Crystal	Symmetry	Functional	Remark	Result
Pt5P2	C2/c	GGA-PBE	-	cell volume V (28 atoms) 458.1 Å³
Sr4AlSi7	R3	r²SCAN	-	unit cell volume (hexagonal axes) 858.6 Å³; number of atoms in the cell 36; volume per atom 23.85 Å³
CeZr₄N₅	R3̄m	r²SCAN	-	unit-cell volume (hexagonal axes) 381.6 Å³; number of atoms in the cell 30; volume per atom 12.72 Å³
TaS	I4₁md	HSE	-	unit cell volume (Z = 4) 121.0 Å³
Sn2O3	R-3	r2SCAN+rVV10	-	unit-cell volume (hexagonal axes) 503.7 Å³; number of formula units Z 6
Y₂TeO₆	P321	HSE	-	conventional cell volume (Z = 3) 367.7 Å³; volume per atom 13.62 Å³
Cs₄UO₅	I4/m	r2SCAN+rVV10	-	unit cell volume (20 atoms) 497.8 Å³; volume per atom 24.89 Å³
Sc2CrCu9	P4/mmm	GGA-PBEsol	-	volume of the unit cell (Z = 1) 161.2 Å³
MgZr₃	I4/mmm	HISS	-	volume of the conventional unit cell (Z = 2) 181.7 Å³
GeSSe	P21/c	r2SCAN+D3(BJ)	-	unit cell volume 308.5 Å³; number of formula units Z 4; volume per atom 25.71 Å³
Dy2Pt4Ga3	R-3m	r²SCAN	-	conventional cell volume (hexagonal axes, Z = 6) 974.7 Å³; volume per atom 18.05 Å³
C₅H₉NO₆P₂S	P1̄	r2SCAN+rVV10	-	cell volume V 458.9 Å³; number of atoms in the cell 48
In4GaAs2Sb3	Cm	GGA-PBEsol	-	unit cell volume 615.0 Å³; number of atoms in the cell 20
B3As2Sb	Imm2	MACE-MPA-0 (machine-learned potential)	-	cell volume V (Z = 2) 182.8 Å³
InP	P6₃/mmc	SCAN+rVV10	-	unit cell volume 82.95 Å³; number of formula units Z 2
thiogallate-type CdAl₂Se₄	-	LAK	-	unit-cell volume 378.8 Å³; number of atoms in the cell 14
Fe₂CoNi	P4/mmm	MACE-MPA-0 (machine-learned potential)	-	volume of the unit cell 46.14 Å³; number of atoms in the cell 4
CaMg₂TcN₄	Pmn2₁	r²SCAN	-	volume of the unit cell 222.4 Å³; number of formula units Z 2
CdZnSnGeO₆	R3	GGA-PBE	-	volume of the unit cell (hexagonal axes, 30 atoms) 361.9 Å³
LuCu₃Se₃	R3̄	r²SCAN	-	unit cell volume (hexagonal axes, Z = 6) 807.7 Å³
Pb₂NiO₃F	P4/nmm	GGA-PBEsol	doubtful	unit cell volume (14 atoms) 191.5 Å³; volume per atom 13.68 Å³
PtAuO₂	P2/m	r²SCAN	-	volume of the conventional unit cell (8 atoms) 113.2 Å³; volume per atom 14.15 Å³
Zr₂TaNbN₄	Pmm2	r²SCAN	-	volume of the unit cell 90.40 Å³; number of formula units Z 1; volume per atom 11.30 Å³
BaMn₂PuO₆	P4/mmm	r2SCAN+U	-	unit-cell volume (10 atoms) 118.7 Å³